| crystal | symmetry | functional | result |
|---|---|---|---|
| Cs4CuSb2Br12 | C2/m | r²SCAN+rVV10 | cell volume (38 atoms) 1286 Å³ |
| In2Ga4PBi5 | P3m1 | r2SCAN meta-GGA | cell volume 383.3 Å³; number of formula units Z 1 |
| SrBrO2(ClO2) | Cm | r2SCAN meta-GGA | cell volume 234.6 Å³; number of formula units Z 2; volume per atom 16.76 Å³ |
| Ba2CoGe2O7 | P-421m | HSE06 hybrid DFT | cell volume 393.1 Å³; number of atoms in the cell 24; volume per atom 16.38 Å³ |
| KGaSbH | P3m1 | r2SCAN meta-GGA | cell volume (Z = 1) 98.44 Å³ |
| Ca3STe2 | I4/mmm | rev-vdW-DF2 | cell volume 345.8 Å³; number of formula units Z 2; volume per atom 28.82 Å³ |
| Ca2HfO4 | Pbam | r2SCAN meta-GGA | cell volume (Z = 2) 183.0 Å³ |
| MoAsI | R3m | DFT-LDA | cell volume (hexagonal axes) 190.7 Å³; number of formula units Z 3 |
| CoNiCuAl3 | Amm2 | DFT (PBEsol) | cell volume 143.9 Å³; number of formula units Z 2 |
| LaSeCl | Pnma | r2SCAN meta-GGA | cell volume 305.6 Å³; number of formula units Z 4; volume per atom 25.46 Å³ |
| gupeiite (triiron silicide) | - | HSE06+D3 | cell volume (16 atoms) 185.8 Å³ |
| ordered CsIn0.5Ga0.5F3 | Fm-3m | r²SCAN+rVV10 | cell volume 738.8 Å³; number of atoms in the cell 40; volume per atom 18.47 Å³ |
| ordered PbS0.6Se0.4 | C2/m | r2SCAN meta-GGA | cell volume 555.2 Å³; number of atoms in the cell 20 |
| BaAu2GeSe4 | I222 | r²SCAN+rVV10 | cell volume 440.2 Å³; number of atoms in the cell 16; volume per atom 27.51 Å³ |
| Ag5LiF6 | P-3m1 | SevenNet-0 (machine-learned potential) | cell volume 169.6 Å³; number of atoms in the cell 12 |
| ordered Cs0.75Rb1.25Te | Pm | r2SCAN meta-GGA | cell volume 594.6 Å³; number of atoms in the cell 12 |